crystal & symmetry & functional & remark & bulk/shear modulus ratio & longitudinal sound velocity v$_{L}$ [km/s] & transverse elastic wave velocity v$_{t}$ [km/s] & average sound speed v$_{avg}$ [km/s] & Debye temperature T$_{D}$ [K] & theoretical minimum κ$_{L}$ [W/(m·K)] & observed \\
\hline
HfPtGa$_{2}$ & #63 & r2SCAN & metallic, and in good metals electrons carry most of the heat & 2.56 & 4.37 & 2.21 & 2.48 & 290 & 0.75 & - \\
Zr2CoH5 & P4/ncc & r2SCAN & metallic, and in good metals electrons carry most of the heat & 1.88 & 6.35 & 3.54 & 3.95 & 578 & 1.8 & - \\
NiPd$_{4}$ & #139 & r2SCAN & metallic, and in good metals electrons carry most of the heat & 2.79 & 4.93 & 2.43 & 2.73 & 336 & 0.93 & - \\
YPt2B2 & C2/c & r2SCAN & metallic, and in good metals electrons carry most of the heat & 2.95 & 4.82 & 2.33 & 2.62 & 320 & 0.89 & - \\
MnIn$_{2}$Zr$_{2}$S$_{6}$ & #12 & r2SCAN & - & 1.69 & 4.07 & 2.34 & 2.60 & 268 & 0.58 & - \\
barium aluminum tantalate (Ba$_{2}$AlTaO$_{6}$) & #225 & r2SCAN & - & 1.69 & 6.48 & 3.73 & 4.14 & 529 & 1.4 & - \\
ScPd3Zn2 & Cmmm & r2SCAN & metallic, and in good metals electrons carry most of the heat & 2.91 & 4.80 & 2.33 & 2.62 & 316 & 0.86 & - \\
cubic europium(II) fluoride & - & r2SCAN & - & 2.34 & 4.33 & 2.26 & 2.53 & 297 & 0.77 & longitudinal speed of sound = 4.085 km/s (fluorite, 300 K, Hill average, ultrasonic pulse), transverse speed of sound = 2.208 km/s (fluorite, 300 K, Hill average, ultrasonic pulse), Debye temperature = 243 K (CaF2 type, 298 K, diffraction, X-ray Debye-Waller factors) \\
La6CuSb2 & P-62m & r2SCAN+rVV10 & metallic, and in good metals electrons carry most of the heat & 1.95 & 3.41 & 1.89 & 2.10 & 198 & 0.40 & - \\
ordered Mg$_{0.5}$Zn$_{0.5}$Se & #160 & r2SCAN+rVV10 & - & 2.68 & 4.52 & 2.26 & 2.53 & 261 & 0.60 & - \\
V$_{4}$(P$_{4}$O$_{13}$)(PO$_{4}$)(P$_{2}$O$_{7}$) & #2 & r2SCAN+U & - & 1.94 & 7.27 & 4.02 & 4.48 & 574 & 1.6 & - \\
BaBe(PO4)F & Cc & r2SCAN & - & 1.91 & 5.57 & 3.10 & 3.45 & 443 & 1.2 & - \\
Mg2Au3Al & Cmmm & r2SCAN & metallic, and in good metals electrons carry most of the heat & 3.10 & 3.69 & 1.75 & 1.97 & 228 & 0.61 & - \\
Eu(BF$_{4}$)$_{2}$ & #12 & r2SCAN & - & 3.17 & 4.13 & 1.95 & 2.19 & 289 & 0.88 & - \\
C$_{5}$H$_{7}$N$_{9}$ & #7 & r2SCAN+rVV10 & - & 2.86 & 4.18 & 2.04 & 2.29 & 317 & 1.0 & - \\
CuPt-ordered InGaP2 & R3m & r2SCAN & - & 1.76 & 5.45 & 3.10 & 3.45 & 361 & 0.80 & - \\
LuPdZn & #189 & r2SCAN & metallic, and in good metals electrons carry most of the heat & 3.95 & 3.68 & 1.60 & 1.81 & 203 & 0.55 & - \\
Ni(VO)$_{2}$(PO$_{4}$)$_{2}$ & #14 & r2SCAN+U & - & 1.59 & 7.00 & 4.09 & 4.54 & 603 & 1.7 & - \\
Fe(SO$_{4}$)$_{2}$ & #1 & r2SCAN+U & - & 1.48 & 4.63 & 2.76 & 3.06 & 384 & 1.0 & - \\
Sr4Hf3ZrO12 & P-1 & r2SCAN & - & 1.74 & 6.42 & 3.66 & 4.07 & 506 & 1.3 & - \\
scandium monoxide (ScO) & #176 & r2SCAN & metallic, and in good metals electrons carry most of the heat & 3.02 & 7.26 & 3.48 & 3.91 & 459 & 1.2 & - \\
Sc8SiAs3Te4 & R-3m & r2SCAN & metallic, and in good metals electrons carry most of the heat & 1.51 & 5.35 & 3.17 & 3.52 & 368 & 0.81 & - \\
CoPtN & #166 & r2SCAN & metallic, and in good metals electrons carry most of the heat & 2.20 & 5.61 & 2.98 & 3.33 & 450 & 1.3 & - \\
ScTiCu$_{4}$ZnGa & #123 & r2SCAN & metallic, and in good metals electrons carry most of the heat & 2.52 & 5.24 & 2.67 & 2.99 & 371 & 1.0 & - \\
Sc$_{4}$AuC$_{2}$Sb & #187 & r2SCAN & metallic, and in good metals electrons carry most of the heat & 1.96 & 5.42 & 2.99 & 3.33 & 383 & 0.94 & - \\
Y$_{3}$Mg$_{3}$Ag$_{2}$Au & #189 & r2SCAN & metallic, and in good metals electrons carry most of the heat & 3.27 & 3.94 & 1.83 & 2.07 & 215 & 0.52 & - \\
Heusler Ni$_{2}$NbGa & #225 & r2SCAN & metallic, and in good metals electrons carry most of the heat & 4.15 & 5.49 & 2.34 & 2.65 & 335 & 1.0 & Debye temperature = 240 K (Heusler) \\
KFeAlH6 & P312 & r2SCAN & - & 1.91 & 5.99 & 3.32 & 3.70 & 505 & 1.5 & - \\
KNaPrNbO$_{5}$ & #129 & r2SCAN & - & 2.07 & 5.43 & 2.94 & 3.28 & 394 & 1.0 & - \\
C$_{20}$H$_{32}$Ag$_{2}$N$_{6}$O$_{6}$P$_{2}$ & #2 & r2SCAN+rVV10 & - & 3.11 & 3.87 & 1.84 & 2.07 & 297 & 0.98 & - \\
Sr$_{8}$IrIn$_{2}$ & #12 & r2SCAN & - & 1.89 & 2.89 & 1.61 & 1.79 & 159 & 0.30 & - \\
AgAlP$_{2}$S$_{6}$ & #43 & r2SCAN & - & 2.03 & 3.98 & 2.17 & 2.42 & 256 & 0.58 & - \\